compound	symmetry	method	energy of formation [eV per atom]	measured
tantalum tetrachloride	C2/m, #12	r2SCANh	-1.6	formation enthalpy = -705 kJ/mol, or -1.461 eV/atom (monoclinic, 298 K)
RbLiS	P4/nmm, #129	DFT (r2SCAN)	-1.4	-